First-principles data

According to HISS, Sr4Au2AsP (space group P2/m) has a unit cell volume (8 atoms) of 262.0 Å³.